Simulation summary

* Cu1 Mg1 O8 S2 in P21/c: r2SCAN+U unit-cell volume 276.5 Å³, number of atoms in the cell 24
* Ba1 Ca2 O12 Sr3 Tc2 in P-4: SevenNet-0 (machine-learned potential) unit-cell volume 288.6 Å³, number of atoms in the cell 20